[DFT (PBE)] Co5Ni3Si2Ge2 (space group Pmm2) (remark: another spin order may be lower): net moment = 0.95 μB/formula unit
[WC] monoclinic Co2 Ni3 (space group C2/m, monoclinic): net moment = 5.30 μB/formula unit
[r²SCAN+rVV10] tetragonal F2 K1 (space group I4/mmm, tetragonal): net moment = 0.00 μB/formula unit
[HSE06 hybrid DFT] triclinic Al2 Mn1 S2 Se2 (space group P1, triclinic) (remark: another spin order may be lower): net moment = 5.00 μB/formula unit
[r²SCAN+U] monoclinic Ba3 O9 Pu1 U2 (space group C2/m, monoclinic): net moment = 8.00 μB/formula unit
[PBEsol+SOC] Ti4FeAl2O (space group P-3m1): net moment = 0.11 μB/formula unit
[r2SCAN meta-GGA] tetragonal Al2 Mg1 Si2 (space group I-42d, tetragonal): net moment = 0.00 μB/formula unit
[DFT (PBE)] Zr2Rh (space group I4/mcm): net moment = 0.00 μB/formula unit
[r2SCAN meta-GGA] trigonal Cr1 P2 V1 (space group P-3m1, trigonal): net moment = 0.00 μB/formula unit
[r2SCAN meta-GGA] triclinic Ir11 Ru1 (space group P-1, triclinic): net moment = 0.00 μB/formula unit
[r2SCAN meta-GGA] Ce3C2N (space group P-3m1) (remark: the magnetic order is undecided): net moment = 0.00 μB/formula unit
[r2SCAN meta-GGA] triclinic Ca1 O6 Pr1 Sb1 Sr1 (space group P-1, triclinic) (remark: 4f moments left out): net moment = 0.00 μB/formula unit
[r2SCAN meta-GGA] rhombohedral F1 N1 Ra2 (space group R-3m, rhombohedral): net moment = 0.00 μB/formula unit
[DFT (PBEsol)] tetragonal Re2 Si2 V1 (space group I4/mmm, tetragonal): net moment = 0.00 μB/formula unit
[r2SCAN meta-GGA] cubic Cl12 Cu3 Li4 Rb1 (space group Im-3, cubic): net moment = 2.0 μB/formula unit
[r2SCAN meta-GGA] tetragonal Fe4 Ge7 Zr4 (space group I4/mmm, tetragonal): net moment = 0.00 μB/formula unit